Q: What does SevenNet-l3i5 (machine-learned potential) give for CdS (cadmium(II) sulfide) (P63mc) (relaxed from P63mc)?
A: The ΔE (vs. P3m1 phase) is 1.48 meV/atom.